Simulation summary

With r²SCAN+rVV10, we obtain for defect chalcopyrite In2HgTe4 [I-4] a magnetic moment of 0.00 μB per formula unit. With r²SCAN+U, we obtain for CuSO4 [C2/c] a magnetic moment of 0.00 μB per formula unit. With PBE0, we obtain for NbAcO4 [I41/a] a net magnetic moment of 0.00 μB per formula unit. With r²SCANh, we obtain for TiBaS3 [Cc] a magnetic moment of 0.00 μB per formula unit. Calculations on ZnK3F6 [P21/c] with r2SCAN meta-GGA yield a net magnetic moment of 1.0 μB/formula unit. Calculations on MnCoY2O6 [R-3] with WC (remark: another spin order may be lower) yield a magnetic moment of 4.0 μB/formula unit. With r2SCAN meta-GGA, we obtain for Bi2PdNiSr [P21/m] a net magnetic moment of 0.00 μB per formula unit. With HSE06 hybrid DFT, we obtain for SrH2 [I4/mmm] a net magnetic moment of 0.00 μB per formula unit. With r2SCAN meta-GGA, we obtain for Mg2Y2BaC3 [P-1] (remark: the magnetic order is undecided) a magnetic moment per formula unit of 0.1 μB. Calculations on Fe2ScSi2 [I4/mmm] with r2SCAN meta-GGA yield a total magnetization per formula unit of 4.86 μ_B. Calculations on Sr3Hf4N7 [P21/m] with r2SCAN meta-GGA yield a total spin moment of 0.00 μB/formula unit. With r2SCAN meta-GGA, we obtain for Al2FeMn [I-4m2] a magnetic moment per formula unit of 5.17 μB.